stannite copper zinc silicon sulfide (space group I-42m), at 600 K | r2SCAN meta-GGA | 50% thermal conductivity accumulation frequency at 100 nm grain size 51 cm-1 | 90% thermal conductivity accumulation frequency at 100 nm grain size 85 cm-1
calcium platinum oxide (Ca<sub>2</sub>PtO<sub>4</sub>) (space group Cmmm), at 600 K | r2SCAN meta-GGA | 50% quantile of the κ<sub>L</sub>-weighted phonon frequency distribution 96 cm-1 | 90% quantile of the κ<sub>L</sub>-weighted phonon frequency distribution 222 cm-1
Pd(100) on top of AlInN<sub>2</sub>(100) [wurtzite (11-20)], coincidence cell 3 | r²SCAN+rVV10 | shortest distance across the interface 2.13 Å | interface dipole potential step ΔV 0.951 eV
ordered Pb<sub>2</sub>SnSe<sub>2.5</sub>Te<sub>0.5</sub> (space group P3m1) | DFT (PBEsol) | lattice parameter a 4.314 Å | c-axis length 21.18 Å | density 7.725 g/cm3 | mean nearest-neighbor separation 3.024 Å | shortest Sn–X distance (X in the first shell) 2.974 Å | longest Sn–X distance (X = first-shell neighbor) 3.009 Å
Ta<sub>2</sub>N(10-10) on top of CsCuO(100) | r²SCAN+rVV10 | shortest distance across the interface 2.05 Å | interface dipole potential step ΔV 2.60 eV
Ga2Al2GeSb2Te (space group P21212), (011) surface | r²SCAN+rVV10 | surface energy γ 0.74 J m-2
211 MAX phase Hf<sub>2</sub>AlC | r2SCAN meta-GGA | lowest optical phonon frequency at Γ (imaginary shown as negative) 54.47 cm-1
silver nickel selenide (AgNiSe<sub>2</sub>) (space group P6<sub>3</sub>/mmc) | r2SCAN meta-GGA | 4d-projected local density of states at the Fermi level per eV per silver atom 0.057 | 3d-projected local density of states at the Fermi level per eV per nickel atom 0.45 | 4p-projected local density of states at the Fermi level per eV per selenium atom 0.53
Na<sub>2</sub>In<sub>2</sub>SiS<sub>6</sub> (space group Cc) | r2SCAN meta-GGA | highest polar LO phonon frequency 556 cm-1
LaOBr(001) on top of body-centered cubic W(100) | r²SCAN+rVV10 (remark: an idealized interface; this method failed its lab check) | relaxed-ion inverse interface capacitance -1.3 m²/F | extra SiO₂-equivalent thickness with electronic and lattice screening -0.4 Å
Ca-Au-Al compound Ca<sub>2</sub>AuAl (space group P2<sub>1</sub>/m) | r2SCAN meta-GGA | hyperbolic bandwidth 0.00 eV | mean imaginary dielectric constant ε₂ due to interband transitions at wavelengths of 800 to 2500 nm 33
Hf<sub>2</sub>ZrS<sub>5</sub>Se (space group Cm) | BEEF-vdW (remark: doubtful) | CBM effective mass 0.67 m₀
ordered Mg<sub>0.25</sub>Zn<sub>0.75</sub>Se (space group P-43m), (110)-oriented surface, top layer Zn<sub>2</sub>Se<sub>2</sub>, then MgZnSe<sub>2</sub>, from the bulk band edges | HSE06 hybrid DFT | surface electron affinity 3.95 eV
B-type gadolinium pyrosilicate | r2SCAN meta-GGA | rms vibrational amplitude of Gd in the a direction at 298 K 0.076 Å | square root of the b-axis mean-square displacement of Gd at 298 K 0.076 Å | root-mean-square displacement of gadolinium along the c axis at 298 K 0.073 Å | rms vibrational amplitude of Si in the a direction at 298 K 0.064 Å | square root of the b-axis mean-square displacement of Si at 298 K 0.064 Å | root-mean-square displacement of silicon along the c axis at 298 K 0.068 Å
MgPd6Ag3 (space group P21/m) | r2SCAN meta-GGA | main component V<sub>zz</sub> of the EFG tensor at Mg 0.29 ×10²¹ V/m² | EFG asymmetry (Mg) 1 | abs(C<sub>Q</sub>) for Mg 1.41 MHz | frequency of the uppermost Mg NQR line 0.375 MHz
ordered CuIn<sub>0.5</sub>Ga<sub>0.5</sub>S<sub>2</sub> (space group I-4) | r2SCAN meta-GGA | mean vibrational wavenumber of the Cu sublattice 112 cm-1 | mean vibrational wavenumber of the In sublattice 125 cm-1 | mean vibrational wavenumber of the Ga sublattice 178 cm-1 | mean vibrational wavenumber of the S sublattice 274 cm-1
lanthanum platinum arsenide (La<sub>6</sub>PtAs<sub>2</sub>) (space group P-62m) | r²SCAN+rVV10 | μ<sub>0M</sub> 0.026 T | DOS spin polarization at E<sub>F</sub> -4 %
TaRh2 (space group Cmcm) | SevenNet-l3i5 (machine-learned potential) | lowest optical phonon frequency at Γ (imaginary shown as negative) 43.63 cm-1
nickel thiocyanate (Ni(SCN)<sub>2</sub>) (space group C2/m) | HSE06 hybrid DFT | calculated direct band gap 3.18 eV
magnesium tantalum molybdenum oxide (Mg<sub>2</sub>TaMoO<sub>6</sub>) (space group R3), at 300 K | r²SCAN+U | 50% quantile of the κ<sub>L</sub>-weighted phonon frequency distribution 67 cm-1 | 90% quantile of the κ<sub>L</sub>-weighted phonon frequency distribution 125 cm-1
α-Al2O3 (space group R-3c), Mn on Al's site | r²SCAN with HSE06 band edges (remark: further charges may be stable) | emission linewidth at 300 K for hole capture by the -1 charge state 0.82 eV
wurtzite AlN (space group P63mc), Be on Al's site next to a vacancy of Al | r2SCAN meta-GGA (remark: Be_Al–v_Al(-4) may not be converged; Be_Al–v_Al can rearrange into a lower defect; v_Al can rearrange into a lower defect) | binding energy E<sub>b</sub> (Be<sub>Al</sub><sup>-1</sup> + V<sub>Al</sub><sup>-3</sup> -> (Be<sub>Al</sub>-V<sub>Al</sub>)<sup>-4</sup>, positive = bound) -1.45 eV
cesium potassium sodium fluoride (CsKNaF<sub>3</sub>) (space group P2<sub>1</sub>/m) | r2SCAN meta-GGA | E_above_hull 35 meV/atom | E<sub>coh</sub> 3.75 eV atom⁻¹ | density 3.65 g/cm3
calcium magnesium sulfide (CaMg<sub>5</sub>S<sub>6</sub>) (space group C2/m) | r2SCAN meta-GGA | optical dielectric constant 4.89 | ionic dielectric constant ε<sub>ion</sub> 10.4 | refr. index 2.21 | double refraction 0.001 | normal-incidence reflectance below the band gap 0.142 | α<sub>e</sub> 30.0 Å³ per formula unit
iron zinc silicide (Fe<sub>14</sub>ZnSi) (space group P4/mmm) | r2SCAN meta-GGA | calculated E<sub>gap</sub> 0.00 eV
rubidium potassium sulfide (RbKS) (space group F-43m) | r²SCAN+rVV10 | bulk modulus 20 GPa
FeAl2Se4 (space group P-3m1) | Boltzmann equation in r²SCAN+rVV10 (remark: without scattering by spins) | lattice thermal conductivity anisotropy κ<sub>max</sub>/κ<sub>min</sub> at 300 K (dispersion-corrected r2SCAN) 6.57 | lattice contribution to the thermal conductivity along the least conducting axis at 300 K, calculated by solving the BTE with the r²SCAN functional 0.97 W m-1 K-1 | Tr(κ<sub>L</sub>)/3 at 300 K from DFT (r2SCAN) and the Boltzmann transport equation 4.56 W m-1 K-1
Ba3Sr4O7 (space group Immm), Ba vacancy, site 4i at 0 0 0.15 | r²SCAN with HSE06 band edges (remark: further charges may be stable) | (-1/-2) level relative to the valence band maximum 0.87 eV | (-1/-2) level's depth below the conduction band minimum 2.99 eV
HfTi<sub>2</sub>NiPd<sub>3</sub>As<sub>4</sub> (space group Pm) | r2SCAN meta-GGA | C44 61.4 GPa | C55 47.6 GPa | C66 66.6 GPa | C15 -0.3 GPa | C25 1.5 GPa | C35 2.5 GPa
In2PbGeTe2 (space group Cm) | r²SCAN+rVV10 | lowest optical phonon frequency at Γ (imaginary shown as negative) 28.68 cm-1
HfRuCoGa (space group F-43m) | HSEsol | arithmetic mean of the Voigt and Reuss shear moduli 126.2 GPa | modulus of elasticity (Hill average) 318.5 GPa | c<sub>11</sub> 382.2 GPa | c<sub>12</sub> 142.8 GPa | c<sub>44</sub> 130.8 GPa | polycrystalline Poisson's ratio ν (Hill average) 0.262
SrEuBr2F2 (space group P4mm), 151Eu Mössbauer spectrum | r²SCAN+rVV10 | isomer shift (IS) at the Eu site relative to EuF<sub>3</sub> -14.5 mm/s | Mössbauer quadrupole coupling of europium 6.25 mm/s | main component V<sub>zz</sub> of the EFG tensor at Eu 4.97 ×10²¹ V/m² | EFG asymmetry (Eu) 0.00